First-principles data

When Ge(111) with a ZrBi overlayer is calculated with r2SCAN with HSE06 band edges (remark: this method failed its lab check), the n-type barrier height is 0.59 eV and the p-type barrier height is 0.06 eV. When Ca(100)/Sr3Ti2O7(001) is calculated with r2SCAN+rVV10 with HSE06 band edges (remark: this method failed a lab check: a barrier's change between two metals on one substrate), the n-type barrier height is 0.0862 eV and the p-type barrier height is 3.37 eV.